First-principles data

r2SCAN+rVV10 gives tetragonal bismuth tin selenide BiSnSe2 (P4/mmm, tetragonal) an unscreened plasma frequency along a of 5.28 eV, a b-axis plasma energy ħω_p of 5.28 eV, an ωp,c of 5.74 eV and a plasma frequency maximized over polarization directions of 5.74 eV.